| Crystal | Symmetry | Functional | Result |
|---|---|---|---|
| Ag3FeAs2O8 | #12 | r²SCAN+U | avg. spin mag. moment per Fe (own + induced) 5 Bohr magnetons |
| Ca2TiVO6 (calcium titanium vanadium oxide) | #14 | r²SCAN+U | avg. spin mag. moment per V (own + induced) 1 Bohr magnetons |
| Ba2NiTaO6 (barium nickel tantalum oxide) | #225 | r2SCAN | avg. spin mag. moment per Ni (own + induced) 1 Bohr magnetons |
| CeNiBr6 (cerium nickel bromide) | #162 | r²SCAN+U+rVV10 | avg. spin mag. moment per Ni (own + induced) 2 Bohr magnetons |
| FrTlMnCl4 | P21/m | r²SCAN+U+rVV10 | avg. spin mag. moment per Mn (own + induced) 5 Bohr magnetons |
| RaGdCuS3 (radium gadolinium copper sulfide) | #63 | r2SCAN | avg. spin mag. moment per Gd (own + induced) 7 Bohr magnetons |
| MnCrTiO6 (manganese chromium titanium oxide) | #102 | r²SCAN+U | avg. spin mag. moment per Mn (own + induced) 3 Bohr magnetons; avg. spin mag. moment per Cr (own + induced) 2 Bohr magnetons |
| MnAgHF6 | #1 | r²SCAN+U | avg. spin mag. moment per Ag (own + induced) 0.90 Bohr magnetons; avg. spin mag. moment per Mn (own + induced) 3.9 Bohr magnetons |